Task: estimate the r2SCAN+U result for MnCr2O6 (P-1).
Answer: unit cell volume 169.6 Å³ and number of formula units Z 2

Task: estimate the HISS result for Sr₂Cu₂SiGe (P-6m2, No. 187).
Answer: volume of the unit cell (6 atoms) 140.0 Å³ and volume per atom 23.33 Å³

Q: What does r2SCAN+rVV10 give for PtGaTaTe5 (C2/m)?
A: The unit-cell volume is 3519 Å³, the number of atoms in the cell is 128 and the volume per atom is 27.49 Å³.

Task: estimate the PET-MAD-S 1.6 (machine-learned potential) result for Ti₁₂HfIn₃ (Imm2, No. 44).
Answer: unit cell volume 582.7 Å³ and number of formula units Z 2

Task: estimate the r2SCAN+rVV10 result for Al₂MoTe₄ (C2/m, No. 12).
Answer: volume of the conventional unit cell (Z = 12) 2667 Å³

Task: estimate the r2SCAN+rVV10 result for SrCdHf₂O₆ (Imm2, No. 44).
Answer: volume of the unit cell 260.4 Å³ and number of atoms in the cell 20

Task: estimate the r2SCAN result for RaZn2Si2 (I4/mmm).
Answer: conventional cell volume (Z = 2) 214.3 Å³

Q: What does PBEsol give for HfFeP (Pnma)?
A: The volume of the conventional unit cell (12 atoms) is 158.8 Å³.

Task: estimate the PBEsol result for Ta2V3W (R-3m).
Answer: volume of the conventional unit cell (hexagonal axes) 273.8 Å³ and number of atoms in the cell 18

Task: estimate the PBEsol result for Ba2IrO3 (Immm).
Answer: volume of the unit cell (Z = 2) 203.2 Å³

Task: estimate the PBEsol result for CuAgBr₂ (R3m, No. 160).
Answer: unit cell volume (hexagonal axes, Z = 3) 298.8 Å³

Q: What does PBEsol give for YInOSe₂ (P4/nmm, No. 129)?
A: The unit cell volume is 207.2 Å³ and the number of atoms in the cell is 10.

Task: estimate the PBEsol result for Co5Pt2 (C2/m).
Answer: unit cell volume (14 atoms) 166.7 Å³ and volume per atom 11.91 Å³

Q: What does PBEsol give for ScHfP₂ (P4/mmm, No. 123)?
A: The conventional cell volume is 70.53 Å³ and the number of atoms in the cell is 4.

Task: estimate the PBE+D3(BJ)-ATM result for α-NaOH.
Answer: cell volume V (Z = 4) 125.2 Å³

Task: estimate the PBEsol result for Ni4GeSi3 (Pm).
Answer: cell volume V 97.47 Å³, number of formula units Z 1 and volume per atom 12.18 Å³